Calculated properties

TiTa6W5 (space group Immm) / r²SCAN / volume of the conventional unit cell: 404.6 Å³ / number of formula units Z: 2
Au2Br3 (space group R-3c) / GGA-PBEsol / conventional cell volume (hexagonal axes): 754.5 Å³ / number of atoms in the cell: 30
monoclinic Rb2MoO4 / MACE-MPA-0 (machine-learned potential) / cell volume V (28 atoms): 607.1 Å³
Bi2TcO5 (space group C2/m) / r²SCAN / cell volume: 471.4 Å³ / number of formula units Z: 4
LuIn3 (space group Pm-3m) / GGA-PBE / unit cell volume (Z = 1): 98.42 Å³ / volume per atom: 24.61 Å³
HfZr3O8 (space group Pmmm) / GGA-PBEsol / unit cell volume: 129.4 Å³ / number of formula units Z: 1
CsAuCl6 (space group R-3) / PET-MAD-S 1.6 (machine-learned potential) / unit-cell volume (hexagonal axes): 710.1 Å³ / number of atoms in the cell: 24
Ni5Pd3Au6Al2 (space group C2) / EAM (force field) / volume of the conventional unit cell: 474.1 Å³ / number of atoms in the cell: 32
W2HfSi2C5 (space group P3m1) / HSE12 / cell volume V (Z = 1): 123.3 Å³
C15 ZrMn2 / GGA-PBEsol / unit-cell volume: 332.3 Å³ / number of formula units Z: 8
Nb (space group Fm-3m) / r²SCAN / cell volume V: 74.54 Å³ / number of atoms in the cell: 4
ordered Mg0.25Zn0.75S (space group P-43m) / r²SCAN+rVV10 / cell volume: 160.9 Å³ / number of atoms in the cell: 8 / volume per atom: 20.11 Å³